First-principles data

Ti5Zn2Ga [I4/mmm] | r²SCAN | electric field gradient V_zz at Zn -4.47 ×10²¹ V/m² | electric field gradient asymmetry η at the zinc nucleus 0.00 | size of the Zn NMR quadrupolar coupling C_Q 13.2 MHz | highest nuclear quadrupole resonance frequency of zinc 3.96 MHz | electric field gradient V_zz at Ga 1.11 ×10²¹ V/m² | electric field gradient asymmetry η at the gallium nucleus 0.00